First-principles data

According to HSE06, IrPt2Al4 (space group C2/m) has a conventional cell volume of 211.1 Å³ and a number of formula units Z of 2.
According to HSE06, cubic Ba₂SrSeO₆ (space group Fm3̄m) has a conventional cell volume (40 atoms) of 583.1 Å³.
According to LDA, trigonal MnCo₂ (space group P3̄m1) has a conventional cell volume (3 atoms) of 29.28 Å³.
According to PBE, ScHf4N5 (space group I4/m) has a conventional cell volume of 232.8 Å³, a number of atoms in the cell of 20 and a volume per atom of 11.64 Å³.
According to PET-OMAD-S (machine-learned potential), HfTi (space group P4/mmm) has a conventional cell volume of 38.27 Å³, a number of formula units Z of 1 and a volume per atom of 19.13 Å³.
According to r2SCAN, LiIrS2 (space group R-3m) has a conventional cell volume (hexagonal axes, Z = 3) of 192.7 Å³.
According to PET-OMat-S (machine-learned potential), Ag5PS4I2 (space group Amm2) has a conventional cell volume of 598.1 Å³, a number of atoms in the cell of 24 and a volume per atom of 24.92 Å³.
According to PBEsol, hexagonal dicobalt silicide (Co₂Si) (space group P6̄2m) has a conventional cell volume of 93.37 Å³ and a number of formula units Z of 3.
At the r2SCAN level, tetragonal La₂Ir₄GeAs₃ (space group P4̄m2) shows a conventional cell volume (Z = 1) of 186.2 Å³.
According to optB88-vdW, NH4Cl (space group P-43m) has a conventional cell volume (6 atoms) of 55.86 Å³.
According to MACE-MPA-0 (machine-learned potential), hexagonal NiZn (space group P6̄m2) has a conventional cell volume (Z = 1) of 24.39 Å³.
According to GFN1-xTB (tight binding), trigonal Ga₃AlP₃Sb (space group P3m1) has a conventional cell volume (8 atoms) of 186.9 Å³.
At the MS0 level, monoclinic In₅Al₃N₈ (space group Cm) shows a conventional cell volume of 432.2 Å³ and a number of atoms in the cell of 32.
At the PBE level, trigonal SrCd₂Sb₂ (space group P3̄m1) shows a conventional cell volume (5 atoms) of 157.1 Å³.
According to r²SCAN+D3(BJ)-ATM, monoclinic Cu₂HfS₃ (space group P2₁/m) has a conventional cell volume (12 atoms) of 224.2 Å³ and a volume per atom of 18.68 Å³.
According to r2SCAN, tetragonal MgCdS₂ (space group I4̄2d) has a conventional cell volume of 383.4 Å³ and a number of formula units Z of 4.
At the HSE06+D3 level, BiTe2I4 (space group P-1) shows a conventional cell volume (Z = 2) of 623.9 Å³.
At the r2SCAN level, Y2MnGa10 (space group I4/mmm) shows a conventional cell volume of 483.6 Å³, a number of atoms in the cell of 26 and a volume per atom of 18.60 Å³.
At the MACE-MPA-0 (machine-learned potential) level, trigonal Sn₁₁C (space group P3m1) shows a conventional cell volume (Z = 1) of 392.3 Å³.
At the r²SCAN+SOC level, hexagonal LuCuSi (space group P6₃/mmc) shows a conventional cell volume of 103.9 Å³ and a number of formula units Z of 2.
According to r2SCAN, tetragonal Sc₄CNO₂ (space group I4/mmm) has a conventional cell volume of 183.4 Å³ and a number of atoms in the cell of 16.
According to r2SCAN, orthorhombic In₂Ga₃P₃S₃ (space group Pmm2) has a conventional cell volume of 254.8 Å³, a number of atoms in the cell of 11 and a volume per atom of 23.17 Å³.
According to SG4, Cs2PdBi2 (space group Cmcm) has a conventional cell volume (20 atoms) of 794.6 Å³.
At the LDA level, tetragonal LaIn₃ (space group I4/mmm) shows a conventional cell volume of 208.3 Å³ and a number of formula units Z of 2.
According to LDA, Pt2Al (space group Pnma) has a conventional cell volume of 170.9 Å³, a number of atoms in the cell of 12 and a volume per atom of 14.24 Å³.
At the PBEsol level, cubic Y₂CuGa (space group Fm3̄m) shows a conventional cell volume of 340.3 Å³, a number of atoms in the cell of 16 and a volume per atom of 21.27 Å³.
At the MACE-MPA-0+D3(BJ) (machine-learned potential) level, orthorhombic KCO₂H (space group Cmcm) shows a conventional cell volume (Z = 4) of 288.6 Å³ and a volume per atom of 14.43 Å³.
According to PET-OMat-S (machine-learned potential), rhombohedral TiNb₃C₂N₂ (space group R3m) has a conventional cell volume (hexagonal axes, 24 atoms) of 263.3 Å³.
At the r2SCAN level, monoclinic MgWS₄ (space group P2/c) shows a conventional cell volume (12 atoms) of 245.3 Å³ and a volume per atom of 20.45 Å³.
According to r2SCAN, Ag4IrCu (space group I422) has a conventional cell volume (Z = 2) of 202.2 Å³.
At the PET-OMat-S (machine-learned potential) level, orthorhombic SnSi₃Ge₄ (space group Amm2) shows a conventional cell volume of 380.6 Å³ and a number of formula units Z of 2.
According to PBEsol, cubic cadmium monoxide (CdO) (space group F4̄3m) has a conventional cell volume (8 atoms) of 130.6 Å³.